First-principles data

XeF₂(101) on top of rhombohedral BaTiO₃(11-20) / r2SCAN+rVV10 with HSE06 band edges / valence band lineup (XeF₂ measured from BaTiO₃) -0.36 eV / conduction band lineup (XeF₂ measured from BaTiO₃) -0.14 eV
monoclinic C₈H₅NO [P2₁/c] / r2SCAN+rVV10 / energy above the ground-state hull 297 meV per atom / E_coh 5.42 eV/atom / ρ 1.48 g/cm³
Ag3Sn [I4/mmm] / HSE06 / N(E) within ~0.2 eV of EF 0.247 states/eV per atom / average band velocity magnitude at EF 10.56 10⁵ m/s
trigonal InSiO₃ [P-31m] / r²SCAN / wavenumber of the most intense infrared band 607 1/cm / IR intensity of the most intense mode 2731 km/mol / total infrared intensity 4401 km/mol / highest longitudinal-optic (LO) polar mode frequency 921 1/cm
monoclinic ZnPd₂Mg₈ [C2/m] / r²SCAN / unscreened Drude plasma energy 5.95 eV / minimum Drude plasma frequency over polarization directions 4.96 eV / first (lowest) plasmon energy 11.35 eV / LSPR quality factor −ε′/ε″ (λ = 633 nm) 1.4 / fraction of incident sunlight absorbed by an opaque specimen 21 % / T_vis of a 10 nm film 26 %
CaAg2Al [R-3m] / r²SCAN / T_vis of a 10 nm film 58 % / width of the hyperbolic frequency range 0.00 eV / avg. Im ε_inter for λ from 800 to 2500 nm 25
PdCd [P4/mmm] / r²SCAN / elastic constant C11 186 GPa / elastic constant C12 83.3 GPa / elastic constant C13 115 GPa / elastic constant C33 160 GPa / elastic constant C44 69.3 GPa / elastic constant C66 41.7 GPa
monoclinic W₂Mo₂Se₃S₅ [Cm] / HSE06+D3(BJ) / average volume per atom 17.5 Å^3/atom
tetragonal Rh₂TmGe₂ [I4/mmm], (001) facet / r²SCAN / r2SCAN-calculated energy of nondissociative adsorption of CH₄ -0.18 eV
orthorhombic MgCaSi [Pnma], Siᵢ, at the allowed chemical potentials that minimize its formation energy / r2SCAN with HSE06 band edges (remark: further charges may be stable) / defect formation energy E^f for a mid-gap Fermi level 2.38 eV
rhombohedral Hf₄LaSe₈ [R-3m] / r2SCAN+rVV10 / elastic constant C11 125 GPa / elastic constant C12 28.7 GPa / elastic constant C13 31.8 GPa / elastic constant C33 67.3 GPa / elastic constant C44 31.5 GPa / elastic constant C14 -14.9 GPa
orthorhombic BeSe₂ [Pnnm] / PBEsol / bulk modulus 77 GPa